Simulation summary

cesium plutonium chloride CsPuCl4 (P2_1/c, No. 14) by r2SCAN+rVV10 => magnitude of the Pu spin magnetic moment with spin-orbit coupling 4.52 Bohr magnetons, total m_s (with SOC) 4.86 μB per formula unit
FrTl2In (P21/m), neutral Tl vacancy (site 2 of 2), 32-atom cell by SG4 => N(E) within ~0.4 eV of E_F 0.485 states/eV per atom
monoclinic ZnSiO3 pyroxene, silicon on the zinc site, crystallographic site 4e, x/a = 0, y/b = 0.77, z/c = 0.25 by r2SCAN with HSE06 band edges (remark: further charges may be stable) => emission linewidth at 300 K for hole capture by the +1 charge state 1.02 eV
lithium indium bromide LiInBr2 (Pnma, No. 62) by r2SCAN+rVV10 => formation energy relative to the convex hull 55 meV/atom, cohesive energy per atom 2.99 eV atom⁻¹, crystal density 4.30 g/cm3
theta-Al2O3, (20-1)-oriented surface, terminated by Al over O by r²SCAN => calculated band gap at the surface 5.15 eV
Zn2OSe (I-42d, No. 122) by r²SCAN => total magnetic moment per atom 0.00 μB/atom
calcium palladium arsenide CaPdAs2 (Cmcm, No. 63) by r²SCAN => ρλ figure of merit along the worst transport axis 38.9 ×10⁻¹⁶ Ω m²
strontium calcium fluoride SrCaF2 (R-3m, No. 166) by SOGGA => N(E) within ~0.2 eV of E_F 0.246 states/eV per atom, mean carrier speed at the Fermi energy 2.777 10⁵ m/s
Ca-Ir-Cu compound Ca2IrCu (P4/mmm, No. 123) by r²SCAN => plasma frequency 4.43 eV, √⟨v_F²⟩ 7.48 ×10⁵ m/s, figure of merit ρ_0λ 19.8 ×10⁻¹⁶ Ω m², lowest plasma frequency ω_p 4.36 eV, maximum plasma energy ħω_p 4.46 eV, ρ_0λ along the best axis 19.2 ×10⁻¹⁶ Ω m²
Mg2Zn2S3Te (R3m, No. 160), in the Mg2Cd2S3Te lattice by MACE-MPA-0+D3(BJ) (machine-learned potential) => Voigt–Reuss–Hill shear modulus 18.43 GPa, E_VRH 45.27 GPa, C11 50.77 GPa, C12 13.87 GPa, C13 12.28 GPa, C33 74.18 GPa
Ta-Pd-Zn compound TaPd5Zn4 (P4/mmm, No. 123) by r²SCAN => C11 275 GPa, C12 103 GPa, C13 148 GPa, C33 206 GPa, C44 94.2 GPa, C66 52.1 GPa
francium titanium telluride Fr3TiTe3 (C2/m, No. 12) by r2SCAN+rVV10 => minimum Ti–Te interatomic distance 2.66 Å, minimum Fr–Te interatomic distance 3.76 Å